Calculated properties

r2SCAN+rVV10 gives Na(110)/ZrH2(101), lattice match 2 a work of interfacial separation of 0.859 J/m2, a shortest film–substrate distance of 2.31 angstrom and a Φ(Na) − Φ(ZrH2) of -0.896 eV.
r2SCAN+rVV10 gives MgF2(110)/CdTe(110) a work of interfacial separation of 0.545 J/m2, a shortest film–substrate distance of 2.39 angstrom and an interfacial dipole energy of 0.400 eV.
r2SCAN+rVV10 predicts that cubic GaN(100)/Ba5Sb4(001) has a work of interfacial separation of 1.97 J/m2, a shortest film–substrate distance of 2.46 angstrom and an interfacial dipole energy of 1.74 eV.
r2SCAN+rVV10 predicts that LiZn(100)/Nb4O5(101) has a work of interfacial separation of 1.80 J/m2, a shortest film–substrate distance of 1.84 angstrom and a Φ(LiZn) − Φ(Nb4O5) of -0.85 eV.
r2SCAN+rVV10 predicts that Sn(100) on a C40-structured TaSi2(0001) substrate has a work of separation (WoS) of 1.93 J/m2, a work of adhesion (capped at twice the metal surface energy) of 1.19 J/m2, a Young's contact angle of 0 ° and an interface distance d_int of 2.53 angstrom.
r2SCAN+rVV10 predicts that LaSeF(0001)/WSe2(0001) has a work of interfacial separation of 0.235 J/m2, a shortest film–substrate distance of 2.95 angstrom and an interfacial dipole energy of 0.125 eV.
r2SCAN+rVV10 gives TiSi2(001) [Fddd]/Nb2GaC(0001) a work of interfacial separation of 4.66 J/m2, a shortest film–substrate distance of 2.52 angstrom and a Φ(TiSi2) − Φ(Nb2GaC) of -1.20 eV.
r2SCAN+rVV10 predicts that TiIr3(110)/CaZrO3(100) (remark: this method failed a lab check: work of separation) has a work of interfacial separation of 2.44 J/m2.
r2SCAN+rVV10 predicts that hexagonal MoS2(0001)/AgAlO2(10-10) has a work of interfacial separation of 0.422 J/m2, a shortest film–substrate distance of 2.99 angstrom and an interfacial dipole energy of 0.0501 eV.
r2SCAN+rVV10 gives TaNi2(001)/monoclinic Al2O3(100), lattice match 2 (remark: this method failed a lab check: work of separation) a work of interfacial separation of 0.709 J/m2.
r2SCAN+rVV10 predicts that ZnGeAs2(110)/ZnSnAs2(110) has a work of separation (WoS) of 1.61 J/m2, a shortest cross-interface distance d_min of 2.45 angstrom and a dipole at the interface of 0.11 eV.
r2SCAN+rVV10 predicts that MgO2H2(0001)/Si2N2O(110) has a work of interfacial separation of 2.15 J/m2, a shortest film–substrate distance of 1.01 angstrom and an interfacial dipole energy of -3.01 eV.
r2SCAN+rVV10 gives VN(100)/CuAl2(101) a work of interfacial separation of 1.68 J/m2, a shortest film–substrate distance of 1.90 angstrom and a Φ(VN) − Φ(CuAl2) of -1.04 eV.
r2SCAN+rVV10 gives YNi2(110)/Ba2SnO4(001) (remark: this method failed a lab check: work of separation) a work of interfacial separation of 1.47 J/m2.
r2SCAN+rVV10 predicts that LiAlGe(110)/RuIn3(101) has a work of interfacial separation of 1.67 J/m2, a shortest film–substrate distance of 2.43 angstrom and an interfacial dipole energy of -0.16 eV.
r2SCAN+rVV10 gives Pt(111)/Sr4P2O(001), lattice match 2 (remark: this method failed a lab check: work of separation) a work of interfacial separation of 1.97 J/m2.
r2SCAN+rVV10 gives P-3m1 CaMg2Sb2(0001) on I-42d CuGaSe2(110) a work of interfacial separation of 0.700 J/m2, a shortest film–substrate distance of 2.51 angstrom and an interfacial dipole energy of -1.29 eV.
r2SCAN+rVV10 gives PdF4(110)/MgAl2C2(0001) a work of interfacial separation of 3.64 J/m2 and a shortest film–substrate distance of 1.68 angstrom.
r2SCAN+rVV10 predicts that FeNi(101)/KO(110) (remark: this method failed a lab check: work of separation) has a work of interfacial separation of 2.13 J/m2.
r2SCAN+rVV10 gives Ag(100)/Cu3NbS4(100), lattice match 4 (remark: this method failed a lab check: work of separation) a work of interfacial separation of 0.994 J/m2.
r2SCAN+rVV10 predicts that Pm-3m NbO(100) on P41212 Ti5Si4(001) has a work of interfacial separation of 3.72 J/m2, a shortest film–substrate distance of 2.08 angstrom and a Φ(NbO) − Φ(Ti5Si4) of -0.13 eV.
r2SCAN+rVV10 gives Ti3B4(001)/Al(110) a work of interfacial separation of 2.95 J/m2, a shortest film–substrate distance of 2.28 angstrom and a Φ(Ti3B4) − Φ(Al) of -0.388 eV.
r2SCAN+rVV10 gives V3Si(110)/bcc W(110) a work of interfacial separation of 5.55 J/m2, a shortest film–substrate distance of 2.41 angstrom and a Φ(V3Si) − Φ(W) of -1.11 eV.
r2SCAN+rVV10 predicts that Ni(001) on a B-type pentoxide-structured Nb2O5(110) substrate (remark: this method failed a lab check: a work of adhesion's change between two substrates) has a work of separation (WoS) of 1.58 J/m2, a work of adhesion (capped at twice the metal surface energy) of 1.58 J/m2 and a Young's contact angle of 117 °.
r2SCAN+rVV10 gives Fm-3m Cu(100) on Fm-3m YP(100) a work of interfacial separation of 2.00 J/m2, a shortest film–substrate distance of 2.42 angstrom and a Φ(Cu) − Φ(YP) of 0.595 eV.
r2SCAN+rVV10 gives Mn3Ga(001)/hexagonal MoS2(0001) (remark: this method failed a lab check: work of separation) a work of interfacial separation of 1.20 J/m2.
r2SCAN+rVV10 predicts that LaInO3(100)/ZrOS(110) has a work of interfacial separation of 1.91 J/m2, a shortest film–substrate distance of 2.04 angstrom and an interfacial dipole energy of -1.30 eV.
r2SCAN+rVV10 gives TiN(100)/Ta2GaC(0001) a work of interfacial separation of 2.96 J/m2, a shortest film–substrate distance of 2.15 angstrom and a Φ(TiN) − Φ(Ta2GaC) of -2.18 eV.
r2SCAN+rVV10 gives TlInSe2(211)/MgO(100) a work of interfacial separation of 0.51 J/m2, a shortest film–substrate distance of 2.22 angstrom and an interfacial dipole energy of 1.08 eV.
r2SCAN+rVV10 gives F-43m GaAs(110) on I-42d CuInS2(110) a work of separation (WoS) of 1.46 J/m2, a shortest cross-interface distance d_min of 2.34 angstrom and a dipole at the interface of -0.12 eV.
r2SCAN+rVV10 gives ZrTe2(0001)/V(110) a work of interfacial separation of 1.78 J/m2, a shortest film–substrate distance of 2.64 angstrom and a Φ(ZrTe2) − Φ(V) of 0.05 eV.
r2SCAN+rVV10 predicts that P63/mmc AuSn(10-10) on P-3m1 Ag2F(10-10) has a work of interfacial separation of 1.54 J/m2, a shortest film–substrate distance of 2.14 angstrom and a Φ(AuSn) − Φ(Ag2F) of -0.58 eV.